First-principles data

Task: estimate the r2SCAN result for a (010) slab of molybdenum boron carbide in Cmcm.
Answer: work function 4.12 eV

Task: estimate the LDA result for a (010) slab of Na2 Pt1 S2 in Immm (t_film = 16.5 Å) (remark: doubtful).
Answer: work function 4.93 eV

Q: What does r2SCAN give for a (100) slab of Cu2 O8 Ru3 in C2/m (top layer Cu, then 3 O)?
A: The work function is 5.49 eV.

Task: estimate the r2SCAN result for a (21-31) slab of B2 Ca1 Rh3 in P6/mmm.
Answer: work function 3.72 eV